Calculated properties

DFT (r2SCAN) predicts that Ni3Pb/a-SiO2 (remark: a learned potential made the glass) has an effective metal work function of 4.121 eV, a vacuum WF of the gate electrode with the dielectric removed of 4.066 eV and an unrelaxed Wad of 0.062 J/m².

DFT (r2SCAN) gives Ir3Sc/a-Al2O3 (remark: a learned potential made the glass; this method failed a lab check: effective work function on HfO₂) an effective metal work function of 4.21 eV.

DFT (r2SCAN) gives largely disordered CuHf/a-HfO2, with 4.5 interfacial O atoms per nm² (remark: a learned potential made the glass; this method failed its lab check) an effective metal work function of 3.520 eV.

DFT (r2SCAN) predicts that crystalline W3Zr on amorphous ZrO2 with 2 O/nm² between them (remark: a learned potential made the glass; this method failed its lab check) has an effective metal work function of 3.619 eV.

DFT (r2SCAN) gives crystalline ScZrN2 on amorphous HfO2 with 4.5 O/nm² between them (remark: a learned potential made the glass; this method failed its lab check) an effective metal work function of 4.395 eV.

DFT (r2SCAN) gives crystalline MoNbC2/a-HfO2, with 4.5 interfacial O atoms per nm² (remark: a learned potential made the glass; this method failed its lab check) an effective metal work function of 4.174 eV.

DFT (r2SCAN) gives IrSc/a-Al2O3 (remark: a learned potential made the glass; this method failed a lab check: effective work function on HfO₂) an effective metal work function of 3.61 eV.

DFT (r2SCAN) predicts that Pt3Hf/a-Al2O3 (remark: a learned potential made the glass; this method failed a lab check: effective work function on HfO₂) has an effective metal work function of 4.89 eV.

DFT (r2SCAN) predicts that AlTa on amorphous ZrO2 (remark: a learned potential made the glass; this method failed a lab check: effective work function on HfO₂) has an effective metal work function of 3.68 eV.

DFT (r2SCAN) gives crystalline Nb3TiC4/a-HfO2, with 4.5 interfacial O atoms per nm² (remark: a learned potential made the glass; this method failed its lab check) an effective metal work function of 3.823 eV.

DFT (r2SCAN) predicts that largely disordered TiZr/a-ZrO2 (remark: a learned potential made the glass; this method failed its lab check) has an effective metal work function of 3.758 eV.

DFT (r2SCAN) gives largely disordered Ba3Cu/a-ZrO2 (remark: a learned potential made the glass; this method failed its lab check) an effective metal work function of 3.431 eV.

DFT (r2SCAN) gives Bi3Pt/a-ZrO2 (remark: a learned potential made the glass; this method failed a lab check: effective work function on HfO₂) an effective metal work function of 4.22 eV.

DFT (r2SCAN) gives MnZr/a-Al2O3 (remark: a learned potential made the glass; this method failed a lab check: effective work function on HfO₂) an effective metal work function of 3.605 eV.

DFT (r2SCAN) predicts that MoSn/a-ZrO2 (remark: a learned potential made the glass; this method failed a lab check: effective work function on HfO₂) has an effective metal work function of 4.408 eV.

DFT (r2SCAN) gives Pb3Zr/a-HfO2 (remark: a learned potential made the glass; this method failed a lab check: effective work function on HfO₂) an effective metal work function of 3.844 eV.

DFT (r2SCAN) predicts that Al3Ru/a-SiO2 (remark: a learned potential made the glass) has an effective metal work function of 3.881 eV, a vacuum WF of the gate electrode with the dielectric removed of 4.124 eV and an unrelaxed Wad of 0.717 J/m².

DFT (r2SCAN) gives crystalline NbScC2/a-HfSiO4, with 4.5 interfacial O atoms per nm² (remark: a learned potential made the glass; this method failed its lab check) an effective metal work function of 4.083 eV.

DFT (r2SCAN) predicts that Ti3Bi/a-ZrO2 (remark: a learned potential made the glass; this method failed a lab check: effective work function on HfO₂) has an effective metal work function of 3.740 eV.

DFT (r2SCAN) predicts that crystalline HfAlN2/a-HfO2 (remark: a learned potential made the glass; this method failed its lab check) has an effective metal work function of 3.537 eV.

DFT (r2SCAN) predicts that crystalline ScVN2/a-HfO2 (remark: a learned potential made the glass; this method failed its lab check) has an effective metal work function of 3.841 eV.

DFT (r2SCAN) predicts that Mo3W on amorphous ZrO2 (remark: a learned potential made the glass; this method failed a lab check: effective work function on HfO₂) has an effective metal work function of 3.983 eV.

DFT (r2SCAN) gives crystalline Mo3Ta/a-Al2O3, with 4.5 interfacial O atoms per nm² (remark: a learned potential made the glass; this method failed its lab check) an effective metal work function of 4.511 eV.